ordered SiSe1.5S0.5 (space group No. 8), hole-type charge carriers by HSE06 + SOC => maximum power factor divided by relaxation time at 300 K 11 ×10¹⁰ W/(m K² s), maximum power factor divided by relaxation time at 600 K 23 ×10¹⁰ W/(m K² s), maximum power factor divided by relaxation time at 900 K 30 ×10¹⁰ W/(m K² s)
Rb3ScU2S6 (space group C2/m) by r2SCAN+rVV10 => magnetic polarization J 0.22 T, degree of spin polarisation at the Fermi energy 100 %
BaLaAuTe2Se (space group No. 63), hole-type charge carriers by HSE06 + SOC => maximum power factor divided by relaxation time at 300 K 4.0 ×10¹⁰ W/(m K² s), maximum power factor divided by relaxation time at 600 K 12 ×10¹⁰ W/(m K² s), maximum power factor divided by relaxation time at 900 K 22 ×10¹⁰ W/(m K² s)
BiMg30CoO32 (space group No. 123) by r2SCAN+U => energy above hull (E_hull) 70 meV atom⁻¹, density 4.07 g/cm³, ΔHf (incl. SOC) -2.853 eV per atom
Sc2PtGa3 (space group Fmmm) by r²SCAN => Sc-3d N(EF) per eV per Sc atom 0.76, Pt-5d N(EF) per eV per Pt atom 0.23, Ga-4s N(EF) per eV per Ga atom 0.011, Ga-4p N(EF) per eV per Ga atom 0.25
Mg2PtSi (space group No. 194) by r²SCAN => λep 0.29, relative contribution of the three lowest phonon branches to λ 25 %, superconducting transition temperature 0.00 K, Tc^aniso 0.00 K, renormalized Sommerfeld coefficient γ0(1 + λep) 2.4 mJ/(K² mol of formula units), total density of states at EF (spin up + spin down) 0.20 per eV per atom
Sr2CaGeN (space group No. 123) by r2SCAN+rVV10 => ωp 2.59 eV, √⟨v_F²⟩ 3.27 ×10⁵ m/s, λ × ρ0 25.8 ×10⁻¹⁶ Ω m², smallest principal plasma frequency 2.12 eV, Drude plasma energy (maximum over directions) 3.34 eV, ρ × λ (best axis) 14.5 ×10⁻¹⁶ Ω m²
Ba2PtBi5 (space group No. 107) by r2SCAN+rVV10 => bare intraband plasma frequency ħω_p 3.68 eV, lowest of the three principal unscreened plasma energies 3.03 eV, lowest-energy plasmon 10.18 eV, plasmonic quality factor −ε1/ε2 at 633 nm 0.26, solar absorptance of an opaque sample 41 %, VLT (10 nm film) 31 %
V3NiIr2 (space group No. 65) by r²SCAN => ε1 at 633 nm 5.2, ε″(633 nm) 41
LaCu4Zn (space group No. 216) by r²SCAN => shortest Cu–Cu bond length 2.50 angstrom, NN Cu–Zn separation 2.99 angstrom, NN La–Cu separation 3.00 angstrom
C6H6N4O3Pb (space group No. 2), chlorine substituting for oxygen (Cl_O), Wyckoff position 2i (0.21, 0.11, 0.02), chemical potentials set by the decomposition products by r2SCAN+rVV10 with HSE06 band edges (remark: further charges may be stable) => E_form (EF at midgap) 1.35 eV
Zn2SnSe4 (space group No. 82), native selenium interstitial (Se_i) by HSE (remark: further charges may be stable) => trap level Et − Ev (2+/0) 0.58 eV, trap depth Ec − Et (2+/0) 1.19 eV
Mg2Ir2B (space group No. 71) by r²SCAN => small-sphere absorption in water over the 400–700 nm range 18 μm²/μm³, small-sphere absorption in water over the 700–1350 nm range 11 μm²/μm³
ordered Mg0.75Zn0.25S0.75Te0.25 (space group No. 6) by HISS => atomic volume 24 Å³/atom
La2Ni4AlSi3 (space group No. 115) by r²SCAN => 450 nm reflectance 43 %, 550 nm reflectance 47 %, 633 nm reflectance 48 %, 650 nm reflectance 48 %
ScHfNi4Ga2 (space group P-6m2) by r²SCAN => density of electronic states at εF 0.65 per eV per atom